At the r²SCAN level, the (311) facet of L12 Au₃Cu (3.6 Å thick layer) shows a surface energy σ of 1.1 J/m2. At the r²SCAN level, Al₉La₃Zn₂ (Immm) shows a DOS at the Fermi level of 0.28 per eV per atom.